DFT results

At the rVV10 level, GeSe6Sn2 [C2/m, No. 12] shows a volume of the unit cell of 464.9 Å³ and a number of formula units Z of 2.
According to r2SCAN, B8CeMgRe2 [Amm2, No. 38] has a volume of the conventional unit cell of 245.3 Å³, a number of formula units Z of 2 and a volume per atom of 10.22 Å³.
At the r2SCAN+U level, Ba2MnO6Pd [R-3m, No. 166] shows a unit-cell volume (hexagonal axes, Z = 6) of 802.2 Å³.
According to SevenNet-0 (machine-learned potential), AuCuPdTi [I-4m2, No. 119] has a unit-cell volume (8 atoms) of 122.2 Å³.
According to r2SCAN, MgTiN2 [Pnma] has a cell volume (16 atoms) of 183.0 Å³ and a volume per atom of 11.44 Å³.
According to PBEsol, Al2C2Hf3Zr [P3m1, No. 156] has a conventional cell volume of 131.6 Å³ and a number of atoms in the cell of 8.
At the PET-OMat-S (machine-learned potential) level, VRu2Ni [P4/mmm] shows a conventional cell volume (4 atoms) of 51.36 Å³.
At the r2SCAN+rVV10 level, NaSb(PO4)2 [R-3] shows a volume of the unit cell (hexagonal axes, Z = 3) of 431.3 Å³ and a volume per atom of 11.98 Å³.
According to r2SCAN, Ag2Cu7 [Immm] has a unit cell volume of 230.8 Å³ and a number of atoms in the cell of 18.
According to PET-OMat-S (machine-learned potential), ReGaSi [P4/nmm] has a unit-cell volume (6 atoms) of 83.84 Å³ and a volume per atom of 13.97 Å³.
According to r2SCAN+U, La2FeAlO6 [P21/c] has a unit cell volume of 231.6 Å³, a number of formula units Z of 2 and a volume per atom of 11.58 Å³.
At the PBEsol level, Ag3Bi4La3 [I-43d, No. 220] shows a cell volume V of 1081 Å³, a number of atoms in the cell of 40 and a volume per atom of 27.02 Å³.
According to r2SCAN, NbZn3Zr4 [Im-3m, No. 229] has a volume of the conventional unit cell of 302.1 Å³, a number of formula units Z of 2 and a volume per atom of 18.88 Å³.
According to r2SCAN+rVV10, Ge3SiI6 [P3m1] has a volume of the conventional unit cell of 341.0 Å³, a number of formula units Z of 1 and a volume per atom of 34.10 Å³.
According to r2SCAN, C2TiW [R-3m, No. 166] has a volume of the conventional unit cell (hexagonal axes) of 122.3 Å³ and a number of formula units Z of 3.
According to r2SCANh, IrLaO32Sr15Ti7 [Pm, No. 6] has a volume of the unit cell of 757.7 Å³ and a number of formula units Z of 1.
According to PET-MAD-S 1.6 (machine-learned potential), Ge2Sn4SiC [Amm2] has a unit cell volume of 400.0 Å³ and a number of formula units Z of 2.
At the MACE-MPA-0 (machine-learned potential) level, ScPb2BiO6 [Fm-3m] shows a volume of the conventional unit cell of 586.4 Å³ and a number of formula units Z of 4.
According to LDA, Cd2Se3Zn [Cc, No. 9] has a unit cell volume of 606.7 Å³ and a number of atoms in the cell of 24.
According to r2SCAN+SOC, Mo3Sb2Ti3 [R32, No. 155] has a unit cell volume (hexagonal axes) of 399.8 Å³ and a number of formula units Z of 3.
According to GFN1-xTB (tight binding), B3InP4 [I-42m, No. 121] has a volume of the unit cell of 242.9 Å³ and a number of formula units Z of 2.
At the PBEsol level, Al2GaN4Y [Pm, No. 6] shows a volume of the unit cell (8 atoms) of 99.02 Å³ and a volume per atom of 12.38 Å³.
At the r2SCAN level, HgMg3Se4 [R-3m, No. 166] shows a volume of the conventional unit cell (hexagonal axes, 24 atoms) of 514.1 Å³.
According to r2SCAN, Rb2LiAlF6 [P4/mmm] has a cell volume V of 399.9 Å³, a number of formula units Z of 3 and a volume per atom of 13.33 Å³.